{"formula": "Al3 Er2 Os1", "sg": "P6₃/mmc, #194", "xc": "DFT-r2SCAN", "unit cell volume (Z = 2) [Å³]": 223.1}
{"formula": "ordered CdSn₀.₅Si₀.₅As₂", "sg": "I-4, #82", "xc": "DFT-HSE06", "unit cell volume (16 atoms) [Å³]": 418.2}
{"formula": "Al1 Ga2 N2 P1", "sg": "Imm2, #44", "xc": "DFT-PBEsol", "unit cell volume (12 atoms) [Å³]": 164.2}
{"formula": "Cu2 In1 La2", "sg": "P4/mbm, #127", "xc": "DFT-r2SCAN", "unit cell volume (10 atoms) [Å³]": 242.7}
{"formula": "Zr2In2Pb5C", "sg": "P-3m1", "xc": "DFT-r2SCAN", "unit cell volume [Å³]": 251.4, "number of atoms in the cell": 10}
{"formula": "HfNiP", "sg": "P-6m2", "xc": "MACE-MPA-0 (machine-learned potential)", "unit cell volume (Z = 1) [Å³]": 43.39}
{"formula": "N2 Sc1 Ti1", "sg": "I4₁/amd, #141", "xc": "DFT-r2SCAN", "unit cell volume [Å³]": 165.1, "number of formula units Z": 4}
{"formula": "Ra2IBrF2", "sg": "P4/nmm", "xc": "DFT-r2SCAN", "unit cell volume (12 atoms) [Å³]": 354.8}
{"formula": "C1 Ga2 Mn2", "sg": "P6₃/mmc, #194", "xc": "DFT-r2SCAN", "unit cell volume (Z = 2) [Å³]": 126.0}
{"formula": "Ga1 Hf1 Pd1", "sg": "P-6m2, #187", "xc": "DFT-r2SCAN", "unit cell volume (3 atoms) [Å³]": 50.73}
{"formula": "ullmannite-type BiIrTe", "xc": "DFT-r2SCAN", "unit cell volume [Å³]": 283.3, "number of atoms in the cell": 12, "volume per atom [Å³]": 23.61}
{"formula": "Ba4 O1 S3", "sg": "C2/m, #12", "xc": "r2SCAN+rVV10", "unit cell volume [Å³]": 462.3, "number of atoms in the cell": 16}